Calculated properties

We ran r2SCAN with HSE06 band edges on Li replacing Mg in monoclinic MgTeO₄ (P2/c) (remark: further charges may be stable) and found that its 0–0 transition energy for electron capture starting from charge state 0 is 2.26 eV, its Franck-Condon shift dFC for capture of an electron by a center of charge 0 is 1.13 eV, its ⟨ħω⟩ (e⁻ capture, initial q = 0) is 64 meV, its lower limit on the Huang–Rhys factor for electron capture by a center of charge 0 is 17.7, its classical NMP barrier (e⁻ capture, initial charge state 0) is 0.28 eV and its emission maximum assuming radiative electron capture by a center of charge 0 is 1.13 eV.